Calculated properties

Crystal  Symmetry  Functional  Remark  Result
ZrNb2O6F2  Cmm2  r²SCAN  -  unit cell volume (Z = 2) 333.5 Å³
HfVGa  I4/mmm  r²SCAN+rVV10  -  unit cell volume 200.8 Å³; number of atoms in the cell 12
Zr4O5N2  P1  r²SCAN  -  unit cell volume 268.0 Å³; number of atoms in the cell 22
rhombohedral VCo5Al2  No. 166  r²SCAN  doubtful  unit cell volume (hexagonal axes) 276.2 Å³; number of formula units Z 3